BiAsSe3 (R3m) / rev-vdW-DF2 / depth of a free layer's highest filled level below the vacuum's 5.91 eV / net moment of a free layer 0 μB per nm² / calculated excess of a free layer's least direct gap over its band gap 0.44 eV / calculated excess of a free layer's band gap over the crystal's 0.46 eV
ordered Hf<sub>0.5</sub>Zr<sub>0.5</sub>N (P4/mmm, No. 123) / GGA-PBEsol / density of states within about 0.4 eV of the Fermi level 0.310 states/eV per atom / shear modulus (Hill average) 168.3 GPa / Young's modulus (Hill average) 420.8 GPa / highest zone-centre vibration of the computed cell 531.5 cm⁻¹ / energy of mixing from ZrN and HfN in the Fm-3m structure 2.866 meV/atom / Poisson's ratio (Hill average) 0.250
ScMnCo (Imma, No. 74) / r²SCAN / formation energy -0.23 eV/atom
defect chalcopyrite HgAl<sub>2</sub>Te<sub>4</sub> / HSE06@PBE / calculated band gap 1.83 eV
MgBeB<sub>2</sub>O<sub>5</sub> (P2<sub>1</sub>/c, No. 14) / r²SCAN / net magnetic moment 0.00 μB/atom
HfVS<sub>4</sub> (C2/m, No. 12), spins alternating (010) planes / PBE+D3(BJ) / density of states within about 0.4 eV of the Fermi level 0.497 states/eV per atom / largest spin moment on one atom 0.997 μB / energy relative to the ferromagnetic start 8.07 meV per V atom
wurtzite zinc oxide, at 6 GPa / PBEsol on HSE06 bands+SOC / electron mobility at 300 K (mean over directions) 271.5 cm²/(V s) / electron mobility at 300 K (in the basal plane) 297.2 cm²/(V s) / electron mobility at 300 K (along c) 220.3 cm²/(V s); vs lab value: ZnO (wurtzite, P63mc) at ambient pressure: electron mobility 150 cm²/(V s) (single crystal, in the basal plane, 300 K, Hall mobility), electron mobility 170 cm²/(V s) (single crystal, along c, 300 K, Hall mobility); ZnO (zincite, P63mc) at ambient pressure: electron mobility 200 cm²/(V s) (lattice mobility)
Ni<sub>2</sub>TaGa (I4/mmm, No. 139), no spin / r²SCAN / bulk modulus 208 GPa